Calculated properties

We ran diffusion Monte Carlo on cohesion (with LDA's fixed nodes) on beta-Li₃O₄P and found that its DMC atomization energy per atom is 5.07 eV/atom.
When BCLi (No. 194) is calculated with diffusion Monte Carlo on cohesion (with LDA's fixed nodes), the DMC atomization energy per atom is 5.50 eV/atom.
When Ba₃N₂O₁₂Si₆ (No. 147) is calculated with diffusion Monte Carlo on cohesion (with LDA's fixed nodes), the DMC atomization energy per atom is 6.29 eV/atom.
We ran diffusion Monte Carlo on cohesion (with LDA's fixed nodes) on B₂O₄Sr (No. 60) and found that its DMC atomization energy per atom is 6.51 eV/atom.
We ran diffusion Monte Carlo on cohesion (with LDA's fixed nodes) on O₇P₂Si (No. 148) and found that its DMC atomization energy per atom is 5.62 eV/atom.
Experimentally, S (S8, Fddd) has a cohesive energy of 2.8896 eV per atom (enthalpy of atomisation at 298 K). We ran diffusion Monte Carlo on cohesion (with LDA's fixed nodes) on S (No. 148) and found that its DMC atomization energy per atom is 2.82 eV/atom.